In2GaAlN4 (Cm) by PBE => cell volume 217.0 Å³, number of formula units Z 2, volume per atom 13.56 Å³
YZr3Ru4 (R-3m) by r²SCAN => cell volume (hexagonal axes, 24 atoms) 428.6 Å³
Au4In7Pd (P-43m) by OFR2 => cell volume 269.0 Å³, number of formula units Z 1
Pb5Zr2Ti3O15 (PZT 40/60) (Pmm2) by r²SCAN => cell volume 342.8 Å³, number of atoms in the cell 25
NbWTi2O8 (Cm) by PBEsol (remark: doubtful: the cell isn't fully relaxed) => cell volume 294.7 Å³, number of atoms in the cell 24
Rb2CuCl4 (Cmce) by vdW-DF2 => cell volume 852.0 Å³, number of formula units Z 4
PdMo7Se16 (P1) by r²SCAN+rVV10 => cell volume (24 atoms) 503.5 Å³, volume per atom 20.98 Å³
KSi2P3 (C2/c) by HSE06 => cell volume (Z = 16) 2180 Å³, volume per atom 22.71 Å³
ZrNbP (Pnma) by PBE => cell volume 205.7 Å³, number of formula units Z 4
ScAlO3 (scandium aluminate) (R-3) by PBE => cell volume (hexagonal axes) 308.4 Å³, number of atoms in the cell 30
CuCo2S4 (copper cobalt sulfide) (Fd-3m) by CHGNet 0.3.0 (machine-learned potential) => cell volume 855.7 Å³, number of atoms in the cell 56, volume per atom 15.28 Å³
AuSbW2O8 (P2) by MACE-MPA-0 (machine-learned potential) => cell volume (12 atoms) 172.5 Å³
ordered Mg0.75Zn0.25O (P4/mmm) by optB88-vdW => cell volume (8 atoms) 77.98 Å³, volume per atom 9.748 Å³
TiTaNbC3 (I4mm) by LDA => cell volume 126.1 Å³, number of formula units Z 2
CsLi2Sb (Fm-3m) by r²SCAN => cell volume (16 atoms) 455.3 Å³, volume per atom 28.45 Å³
portlandite hydrated lime by r²SCAN => cell volume (5 atoms) 53.80 Å³